At the PBEsol level, Cu4ZnCdGe2Se8 [Amm2] shows a volume of the conventional unit cell of 703.9 Å³, a number of formula units Z of 2 and a volume per atom of 22.00 Å³.
According to r²SCAN+SOC, SrAgIn [C2/m] has a conventional cell volume of 331.6 Å³, a number of formula units Z of 4 and a volume per atom of 27.63 Å³.
According to LAK, CsRbNaAlH6 [F-43m] has a unit cell volume (40 atoms) of 607.9 Å³ and a volume per atom of 15.20 Å³.
At the rVV10 level, BiInTe$_{3}$ [Cm] shows a unit cell volume of 344.5 Å³, a number of atoms in the cell of 10 and a volume per atom of 34.45 Å³.
At the r²SCAN level, HfVO4 [C2/m] shows a unit cell volume of 311.0 Å³ and a number of atoms in the cell of 24.
According to SCAN+rVV10, Sn$_{6}$As$_{5}$P [Cm] has a conventional cell volume (24 atoms) of 659.0 Å³.
According to HSE03, hexagonal AgCuV2O4 [P-6m2, No. 187] (remark: doubtful: it relaxed to a cell whose proportions differ from the given one's by over 8%) has a cell volume (8 atoms) of 95.59 Å³.
According to r²SCAN, Hf$_{4}$GaGeC$_{2}$ [P-6m2] has a volume of the unit cell (8 atoms) of 128.1 Å³.